Simulation summary

crystal & space group & theory & remark & mixing energy relative to Mg2CdZnSe4 and Mg2CdZnS4 in the Cm structure [meV/atom] \\
\hline
ordered Mg0.5Cd0.25Zn0.25Se0.25S0.75 & Cm, #8 & HISS & doubtful: it includes the strain energy of another functional's geometry & 4.705 \\